FeMo₂B₂ (space group P4/mbm, No. 127), Fe and Mo on each other's sites, charge: 0 by r2SCAN => formation energy of a close antisite pair 1.57 eV
NiLaSi₂ (space group Cmcm, No. 63), Ni and Si on each other's sites, charge: 0 by r2SCAN => formation energy of a close antisite pair 0.71 eV
Ti₅HfN₅ (space group C2/m, No. 12), Hf and Ti on each other's sites, charge: 0 by r2SCAN => formation energy of a close antisite pair 0.13 eV
vysotskite (PdS) (space group P4₂/m, No. 84), Pd and S on each other's sites, charge: 0 by r2SCAN (remark: ends as another defect, in which an exchanged atom lies far from the site that it was given) => formation energy of a close antisite pair 3.05 eV